Task: estimate the PBEsol+DMFT result for ZrTiSi in I4/mmm.
Answer: Sommerfeld coefficient 8.259 mJ/(mol K²)

Task: estimate the PBEsol+DMFT result for GeLa₂SiTiZr in P222₁ (superlattice period 1 + 1).
Answer: Sommerfeld coefficient 21.546 mJ/(mol K²)

Q: What does PBEsol+DMFT give for the (100) surface of TaRh2Al in I4/mmm (4.0 Å film)?
A: The Sommerfeld coefficient is 11.632 mJ/(mol K²).

Q: What does PBEsol+DMFT give for Rh₃Zn in Imm2?
A: The Sommerfeld coefficient is 6.920 mJ/(mol K²).

Task: estimate the PBEsol+DMFT result for CaRu2P2 in I4/mmm (on the lattice of CaCo2P2).
Answer: Sommerfeld coefficient 3.810 mJ/(mol K²)

Task: estimate the PBEsol+DMFT result for CN₂Nb₂V in I4/mmm.
Answer: Sommerfeld coefficient 9.060 mJ/(mol K²)

Task: estimate the PBEsol+DMFT result for Hf3Pd2Sn3 in P-62m.
Answer: Sommerfeld coefficient 9.096 mJ/(mol K²)

Q: What does PBEsol+DMFT give for MoS₈Ti₂Zr in P2/m (using the Ti₂ZrMoSe₈ cell parameters)?
A: The Sommerfeld coefficient is 41.12 mJ/(mol K²).

Task: estimate the PBEsol+DMFT result for Au₃Co₃Sn₂ in Pm.
Answer: Sommerfeld coefficient 41.176 mJ/(mol K²)

Q: What does PBEsol+DMFT give for Co₃NbSi₂ in P4/mmm (using the NbCo₃Ge₂ cell parameters)?
A: The Sommerfeld coefficient is 20.532 mJ/(mol K²).

Task: estimate the PBEsol+DMFT result for the (0001) Co₂NbNi surface in R-3m (film thickness 12.3 Å).
Answer: Sommerfeld coefficient 25.196 mJ/(mol K²)

Task: estimate the PBEsol+DMFT result for Ir₃Ni₃W₂ in P-6m2.
Answer: Sommerfeld coefficient 15.744 mJ/(mol K²)

Task: estimate the PBEsol+DMFT result for Se₃SnTeV in C2/m (using the VPtSe₃Te cell parameters).
Answer: Sommerfeld coefficient 18.726 mJ/(mol K²)

Q: What does PBEsol+DMFT give for the (11-20) Co₂La surface in P6/mmm (film thickness 5.8 Å)?
A: The Sommerfeld coefficient is 61.71 mJ/(mol K²).

Q: What does PBEsol+DMFT give for Co₅Mn₂RhTi₈ in I4/mmm?
A: The Sommerfeld coefficient is 51.52 mJ/(mol K²).

Q: What does PBEsol+DMFT give for NiTe in I4/m?
A: The Sommerfeld coefficient is 4.160 mJ/(mol K²).